According to r2SCAN meta-GGA, intermetallic MgPtZn [Imma] has a volume of the conventional unit cell of 192.7 Å³ and a number of formula units Z of 4.
At the r2SCAN+rVV10 level, AgIn₂SbTe₂ [Cmc2₁] shows a volume of the conventional unit cell (24 atoms) of 820.3 Å³.
According to GFN1-xTB (tight binding), the lead tin selenide Pb₅SnSe₆ [P-3m1] has a volume of the conventional unit cell (12 atoms) of 303.7 Å³.
According to r2SCAN meta-GGA, MgSiF₆ [R-3] has a volume of the conventional unit cell (hexagonal axes) of 269.3 Å³ and a number of formula units Z of 3.
According to optB88-vdW, TiZrSe₂Te₂ [C2/m] has a volume of the conventional unit cell (12 atoms) of 329.7 Å³.
At the r2SCAN meta-GGA level, CaTiSeO₆ [P312] shows a volume of the conventional unit cell (Z = 1) of 108.6 Å³ and a volume per atom of 12.06 Å³.
At the PET-OMat-S (machine-learned potential) level, intermetallic TiCo [Pm-3m] shows a volume of the conventional unit cell of 26.52 Å³ and a number of atoms in the cell of 2.
According to SevenNet-l3i5 (machine-learned potential), the manganese iridium cobalt germanide Mn₂IrCoGe₂ [P-6m2] has a volume of the conventional unit cell of 81.20 Å³ and a number of formula units Z of 1.
According to r2SCAN meta-GGA, the nickel cobalt oxide NiCoO₂ [C2/m] has a volume of the conventional unit cell (Z = 4) of 153.4 Å³.
According to DFT (PBE), V2NP [R-3m] has a volume of the conventional unit cell (hexagonal axes) of 134.9 Å³ and a number of formula units Z of 3.
At the DFT-LDA level, ReSeTe [P-3m1] (remark: doubtful: it relaxed to a cell whose proportions differ from the given one's by over 8%) shows a volume of the conventional unit cell (Z = 2) of 127.3 Å³ and a volume per atom of 21.21 Å³.
At the r2SCAN+SOC level, SrLaS₂F [P4/nmm] shows a volume of the conventional unit cell of 242.9 Å³ and a number of atoms in the cell of 10.
At the GFN1-xTB (tight binding) level, WTiSSe₃ [P3m1] shows a volume of the conventional unit cell (6 atoms) of 109.6 Å³.
According to DFT (PBEsol), intermetallic LaNiIn₂ [Cmmm] has a volume of the conventional unit cell (Z = 4) of 368.9 Å³.
At the PET-MAD-S 1.6 (machine-learned potential) level, NaAlPoTe [Ima2] shows a volume of the conventional unit cell of 490.8 Å³ and a number of atoms in the cell of 16.
According to r2SCAN meta-GGA, Co2MnGa [P4/mmm] has a volume of the conventional unit cell of 46.00 Å³ and a number of formula units Z of 1.
According to DFT (PBEsol), intermetallic LaNiGa₃ [I4mm] has a volume of the conventional unit cell of 182.8 Å³, a number of formula units Z of 2 and a volume per atom of 18.28 Å³.
According to r2SCAN+rVV10, GaSn3As5 [P3m1] has a volume of the conventional unit cell of 1744 Å³ and a number of formula units Z of 8.
According to r2SCAN+rVV10, SrCo₂BP [I4mm] has a volume of the conventional unit cell (Z = 2) of 146.6 Å³.
According to DFT (PBEsol), the cadmium nickel oxide CdNi₃O₄ [Pm-3m] has a volume of the conventional unit cell (Z = 1) of 79.25 Å³ and a volume per atom of 9.907 Å³.
According to vdW-DF-cx, the copper cadmium aluminum telluride CuCdAlTe₃ [Cm] has a volume of the conventional unit cell of 360.1 Å³, a number of formula units Z of 2 and a volume per atom of 30.01 Å³.
At the rev-vdW-DF2 level, BeBr2 [Pca21] shows a volume of the conventional unit cell (12 atoms) of 292.6 Å³ and a volume per atom of 24.38 Å³.
At the r2SCAN meta-GGA level, HgInPS [Cm] shows a volume of the conventional unit cell (8 atoms) of 207.1 Å³.
At the r2SCAN+U level, the cesium nickel fluoride Cs₄Ni₃F₁₀ [Cmce] shows a volume of the conventional unit cell (68 atoms) of 1220 Å³.